DFT results

At the r²SCAN level, ilmenite-type CaPbO3 (R-3) shows a heat of formation of -2.0 eV/atom.

According to LAK, monoclinic IrAg2Co3 (No. 10) (remark: doubtful: it includes the strain energy of another functional's geometry) has a heat of formation of 0.3 eV/atom.

At the r2SCAN+rVV10 level, monoclinic CaZrCl6 (No. 12) shows a heat of formation of -2.4 eV/atom.

According to r²SCAN, La2PN (P2/c) has a heat of formation of -1.6 eV/atom.

At the MACE-MPA-0 (machine-learned potential) level, Pd3Cu2 (R-3m) shows a heat of formation of 0.0 eV/atom.

At the BEEF-vdW level, monoclinic NaV2O4 (No. 15) shows a heat of formation of -2.2 eV/atom.

At the r2SCAN+U level, triclinic Mn2FeWO6 (No. 1) shows a heat of formation of -2.0 eV/atom.

At the PBEsol level, trigonal cobalt metaphosphate (CoP2O6) (No. 162) (remark: not the ground state) shows a heat of formation of -1.8 eV/atom.

At the r²SCAN level, Li6OTe2 (P-3m1) shows a heat of formation of -1.4 eV/atom.

At the r2SCAN+rVV10 level, rhombohedral TlCu3In6SnTe13 (No. 146) shows a heat of formation of -0.3 eV/atom.

According to r2SCANh, Cu23ZnAs7PoS32 (Cm) has a heat of formation of -0.3 eV/atom.

According to PET-OMat-S (machine-learned potential), orthorhombic In2Al3PAs4 (No. 44) has a heat of formation of -0.4 eV/atom.

According to PET-OMAD-S (machine-learned potential), MgHgSi2P4 (I-4) has a heat of formation of -0.3 eV/atom.

At the r²SCAN level, monoclinic Sc6Ge2SeS3 (No. 12) shows a heat of formation of -1.7 eV/atom.

According to r2SCAN+rVV10, monoclinic Pb2Cu10O4(SeO3)4Cl7 (No. 8) has a heat of formation of -0.9 eV/atom.

At the r²SCAN level, Rb4SiCN4 (C2/m) shows a heat of formation of -0.4 eV/atom.